DFT results

Q: What does r²SCAN with HSE06 band edges give for Sm(Bi) in AgBiSCl2 (space group Cmcm) (growth conditions giving the lowest defect formation energy)?
A: The formation energy in the +1 charge state with the Fermi level at the valence band maximum is 0.11 eV, the formation energy in the 0 charge state with the Fermi level at the valence band maximum is 0.48 eV, the formation energy in the -1 charge state with the Fermi level at the valence band maximum is 2.93 eV and the formation energy in the -2 charge state with the Fermi level at the valence band maximum is 4.70 eV.

Q: What does r²SCAN+rVV10 give for Ba2BiBr (space group R-3m)?
A: The orientationally averaged effective hole mass (harmonic average) is 0.528 m0.

Q: What does r²SCAN+rVV10 shifted to the HSE06 gap give for C32H24N2O8Rh2 (space group C2/m)?
A: The RI (long-wavelength limit) is 1.78, the electronic part of the relative permittivity (εel) is 3.16, the RI at 589 nm is 1.86, the Δn(λ → ∞) is 0.304, the Δn at 589 nm is 0.420 and the Abbe value is 7.6.

Task: estimate the DFT-r2SCAN result for NaCaBe2(BO3)2F (space group Cc) (remark: signs depend on the cell's orientation).
Answer: electro-optic tensor element r53 -0.31 pm/V, electro-optic tensor element r21 0.23 pm/V, electro-optic tensor element r31 -0.20 pm/V and electro-optic tensor element r33 0.10 pm/V

Task: estimate the DFT-r2SCAN result for RaAuO2 (space group C2/m).
Answer: average net Bader charge per Ra atom 1.61 e, average net Bader charge per Au atom 0.65 e and average net Bader charge per O atom -1.13 e

Task: estimate the DFT-r2SCAN result for AgGaAl4S8 (space group P-42m).
Answer: me* (∥ ab) 0.58 m0 and electron effective mass along [001] 1.4 m0

Q: What does DFT-r2SCAN give for NaCaMnH6 (space group F-43m)?
A: The volumetric mass density is 2.27 g/cc.

Task: estimate the DFT-r2SCAN result for La3PdGa3Ge2 (space group P-62m).
Answer: 5d orbital population per La atom (occupied states) 2.1, occupied La 5d band center relative to the Fermi level -2.47 eV, 4f orbital population per La atom (occupied states) 0.2, occupied La 4f band center relative to the Fermi level -1.86 eV, 4d orbital population per Pd atom (occupied states) 9.1 and occupied Pd 4d band center relative to the Fermi level -3.60 eV

Task: estimate the DFT-r2SCAN result for EuAu3In3 (space group Pmmn).
Answer: density of states at the Fermi level with spin-orbit coupling 0.51 per eV per atom

Task: estimate the DFT-r2SCAN result for Sc4Pt3Sn (space group R-3m).
Answer: calculated energy gap including spin-orbit interaction 0.00 eV

Q: What does DFT-r2SCAN give for V2InGe (space group P4/mmm)?
A: The volume per atom is 16.0 Å3/atom.

Task: estimate the r²SCAN+SOC result for CsRhTeO6 (space group P312).
Answer: MAE/V -4.24 MJ/m³ and magnetocrystalline anisotropy energy -4.2 meV per magnetic atom

Task: estimate the r²SCAN+U result for MgNiGeO4 (space group Imma).
Answer: one-dimensional rms displacement of Mg atoms at 0 K 0.047 Å, one-dimensional rms displacement of Ni atoms at 0 K 0.037 Å, one-dimensional rms displacement of Ge atoms at 0 K 0.033 Å and one-dimensional rms displacement of O atoms at 0 K 0.051 Å

Q: What does r²SCAN+rVV10 give for pyrite-type CdSe2 (space group Pa-3)?
A: The maximum phonon wavenumber is 272 cm⁻¹, the average phonon wavenumber is 124 cm⁻¹, the Debye temperature from the first moment of the phonon density of states is 238 K, the largest gap in the phonon spectrum is 102 cm⁻¹, the zero-point vibrational energy (ZPVE) is 23.1 meV atom⁻¹ and the specific heat capacity at constant volume cV (T = 298 K) is 0.267 J/(g K).

Task: estimate the r²SCAN+rVV10 result for Al3Sc(111) bonded to BeO(10−10) (remark: this method failed a lab check: a work of adhesion's change between two substrates).
Answer: separation work 0.51 J m⁻², adhesion energy Wad (capped at twice the metal's surface energy) 0.51 J m⁻² and Young contact angle θY 131 degrees

Q: What does DFT-PBEsol give for Y2Ir2Co (space group Immm) (at 15 gigapascals)?
A: The lattice constant a is 3.999 Å, the unit-cell edge length b is 5.339 Å, the c-axis length is 8.040 Å, the volumetric mass density is 12.02 g/cc and the mean NN distance is 2.561 Å.